| compound | symmetry | theory | result |
|---|---|---|---|
| YTaC<sub>2</sub> | R-3m, no. 166 | r²SCAN+rVV10 | cell volume (hexagonal axes) 156.8 Å³; number of atoms in the cell 12 |
| Sn<sub>2</sub>GeC<sub>5</sub> | Pm, no. 6 | HISS | cell volume 123.7 Å³; number of formula units Z 1; volume per atom 15.46 Å³ |
| Sr<sub>6</sub>SnO<sub>8</sub> | Fm-3m, no. 225 | TPSS | cell volume 1057 Å³; number of atoms in the cell 60 |
| ZrAu<sub>3</sub> | Pmmn, no. 59 | DFT (r2SCAN) | cell volume (8 atoms) 146.1 Å³; volume per atom 18.26 Å³ |